First-principles data

- Nb₃CaSr₄O₁₂ (Im3̄m): r2SCAN nearest neighbours (Nb–O) 1.91 Å, nearest neighbours (Ca–O) 2.18 Å, nearest neighbours (Sr–O) 2.90 Å
- ZrHf₂N₂ (R3̄m): r2SCAN bulk modulus 216 GPa